Calculated properties

Crystal & Space group & Method & Result \\
\hline
V6IrSi & Pm-3 & revTPSS & unit cell volume 104.1 Å³; number of atoms in the cell 8; volume per atom 13.01 Å³ \\
ferruccite (sodium tetrafluoroborate) & Cmcm & PET-OMATPES (a learned potential that was trained on r²SCAN), at its own relaxed structure and not DFT's & volume of the conventional unit cell 272.4 Å³; number of atoms in the cell 24; volume per atom 11.35 Å³ \\
Sr3BiO5 & P-1 & r²SCAN & unit cell volume 618.1 Å³; number of atoms in the cell 36 \\
CaTe3 & I4/mmm & r²SCAN+rVV10 & unit cell volume 774.7 Å³; number of atoms in the cell 24 \\
Rb2B4O7 & P-1 & r²SCAN & cell volume V (Z = 4) 665.6 Å³ \\
TiTaNbC3 & P4mm & SOGGA & cell volume V (Z = 2) 127.2 Å³ \\
K5ClBr4 & I4/mmm & SevenNet-l3i5 (machine-learned potential) & volume of the unit cell (20 atoms) 736.9 Å³ \\
BiCuSeO & P4/nmm & MACE-MPA-0 (machine-learned potential) & volume of the conventional unit cell (Z = 2) 142.1 Å³ \\
ferroelectric LiNbO3 & R3c & rVV10 & unit cell volume (hexagonal axes) 326.1 Å³; number of atoms in the cell 30; volume per atom 10.87 Å³ \\
BaLaS2F & P4/nmm & PET-MAD-S 1.6 (machine-learned potential) & volume of the conventional unit cell 260.3 Å³; number of formula units Z 2; volume per atom 26.03 Å³ \\
ErGd2Ni11B4 & P6/mmm & PBE+U & unit cell volume 216.4 Å³; number of atoms in the cell 18 \\
Tl3Mn2As2F13 & C2/m & r²SCAN+U & unit cell volume (Z = 2) 639.6 Å³; volume per atom 15.99 Å³ \\